DFT results

We ran PBE+U on Sr3NiSi2O8 [C2/c, #15] and found that its cell volume (Z = 4) is 734.7 Å³ and its volume per atom is 13.12 Å³.